First-principles data

Q: What does r²SCAN give for TaCrIr₂ [P4/mmm]?
A: The free-carrier plasma energy without interband screening is 4.19 eV, the first (lowest) plasmon energy is 14.56 eV, the solar absorptivity of the opaque material is 43 %, the fraction of daylight transmitted by a 10-nm-thick film is 12 % and the average imaginary part of the interband relative permittivity (800–2500 nm) is 30.

Q: What does r²SCAN give for ScPd₆Cu₅ [Cmmm]?
A: The free-carrier plasma energy without interband screening is 4.64 eV, the minimum Drude plasma frequency over polarization directions is 4.20 eV, the −ε1/ε2 at 633 nm is 0.22, the solar absorptivity of the opaque material is 38 %, the fraction of daylight transmitted by a 10-nm-thick film is 21 % and the energy width ΔE of the hyperbolic window is 0.00 eV.

Q: What does r²SCAN give for Ag₅Pb₂O₆ [P3̄1m]?
A: The free-carrier plasma energy without interband screening is 2.43 eV, the minimum Drude plasma frequency over polarization directions is 1.96 eV, the first (lowest) plasmon energy is 0.95 eV, the interband absorption edge is 1.76 eV, the transparency bandwidth above the plasmon resonance is 0.81 eV and the solar absorptivity of the opaque material is 74 %.

Q: What does r²SCAN give for CaAu₂ [Imma]?
A: The free-carrier plasma energy without interband screening is 5.34 eV, the minimum Drude plasma frequency over polarization directions is 4.57 eV, the first (lowest) plasmon energy is 8.14 eV, the −ε1/ε2 at 633 nm is 0.16 and the solar absorptivity of the opaque material is 40 %.